First-principles data

r²SCAN predicts that a (100)-oriented tetragonal Nb9Ni4Ge surface [I4/mcm] (terminated by a half-occupied layer of Ni over Nb) has a work function of 3.5 eV. r²SCAN gives a (010)-oriented orthorhombic Ba2Ag surface [Pnma] (film thickness 4.8 Å) a work function of 2.3 eV. r²SCAN predicts that the (121) surface of Ni4Pt [I4/m] (ending in Ni4Pt over Ni4Pt) has a work function of 4.9 eV. r²SCAN gives a (10-10)-oriented hexagonal Y8CuAl3 surface [P6_3mc] (terminated by Y over Y2Al2) a work function of 3.0 eV. r²SCAN gives a (10-10)-oriented trigonal Zr6CN surface [P-31c] (terminated by a half-occupied layer of Zr4N2 over Zr4C) a work function of 3.2 eV. r²SCAN gives a (010)-oriented orthorhombic VIr surface (terminated by Ir over Ir) a work function of 4.7 eV. r²SCAN predicts that a (101)-oriented t-Fe3B surface [I-4] (terminated by B over Fe) has a work function of 4.5 eV. r²SCAN gives a (100)-oriented tetragonal Y4SiGeS2 surface [I-4m2] (film thickness 8.5 Å) a work function of 3.6 eV.